Ca3Cr2Si3O12 in Ia-3d
functional: r²SCAN+U
net magnetic moment per f.u.: 0.00 Bohr magnetons

Cu2HgGeTeS3 in Cm
functional: r²SCAN+rVV10
net magnetic moment per f.u.: 0.00 Bohr magnetons